Crystal & Symmetry & Method & Remark & Result \\
\hline
CaIn2PbI3Br3 & P1 & LDA & doubtful: it relaxed to a cell whose proportions differ from the given one's by over 8% & unit cell volume (10 atoms) 361.5 Å³ \\
Cs3RhO4 & I4/mmm & MACE-MPA-0 (machine-learned potential) & - & unit cell volume 387.2 Å³; number of formula units Z 2; volume per atom 24.20 Å³ \\
L10 FePt & P4/mmm & r²SCAN & - & volume of the conventional unit cell 28.05 Å³; number of formula units Z 1; volume per atom 14.03 Å³ \\
Zr5MnZn4 & P4/mmm & r²SCAN & - & unit-cell volume 184.6 Å³; number of formula units Z 1 \\
GeF4 & C2/c & PET-MAD-S 1.6+D3(BJ) (machine-learned potential) & - & cell volume (Z = 4) 275.0 Å³ \\
SrIr5Ge3 & Pnma & r²SCAN & - & unit cell volume (Z = 4) 594.0 Å³; volume per atom 16.50 Å³ \\
RbCdIrBr4Cl2 & C2 & optB88-vdW & - & unit cell volume 588.2 Å³; number of formula units Z 2 \\
MgSe & P42/mnm & MACE-MPA-0+D3(BJ) (machine-learned potential) & - & volume of the unit cell 216.8 Å³; number of formula units Z 4 \\
ScMgH4 & P4/mmm & r²SCAN & - & unit cell volume 53.16 Å³; number of formula units Z 1; volume per atom 8.860 Å³ \\
Ba2WO5 & Pnma & r²SCAN & - & cell volume V 490.9 Å³; number of formula units Z 4; volume per atom 15.34 Å³ \\
AuCl & Cmme & r2SCAN+D4 & - & unit cell volume 200.3 Å³; number of atoms in the cell 8 \\
Y4PO4Cl & C2/m & GGA-PBE & - & unit-cell volume (Z = 2) 362.4 Å³; volume per atom 18.12 Å³ \\